First-principles data

## Pd8CuAu3 (P1)
DFT-r2SCAN results
N(E_F): 1.07 per eV per atom

## orthorhombic Y2FeIr2 (#71)
DFT-r2SCAN results
N(E_F): 0.60 per eV per atom

## cubic Ta7Nb9 (#221)
DFT-r2SCAN results
N(E_F): 1.34 per eV per atom

## orthorhombic LaRh5Si2 (#71)
DFT-r2SCAN results
N(E_F): 0.49 per eV per atom

## orthorhombic ScNiGe3 (#65)
DFT-r2SCAN results
N(E_F): 0.27 per eV per atom

## orthorhombic Sr2AgZn (#38)
DFT-r2SCAN results
N(E_F): 0.67 per eV per atom

## orthorhombic Sr3Ag2Ga9 (#71)
DFT-r2SCAN results
N(E_F): 0.22 per eV per atom

## tetragonal LaCu4AsP2 (#129)
DFT-r2SCAN results
N(E_F): 0.15 per eV per atom

## Zr3AgN (Cmcm)
DFT-r2SCAN results
N(E_F): 0.66 per eV per atom

## Ba4SrB3N6 (Im-3m)
DFT-r2SCAN results
N(E_F): 0.67 per eV per atom

## monoclinic K2Cr2TiTe6 (#12)
r²SCAN+rVV10 results
N(E_F): 0.079 per eV per atom

## Y5Rh3 (P4/ncc)
DFT-r2SCAN results
N(E_F): 0.67 per eV per atom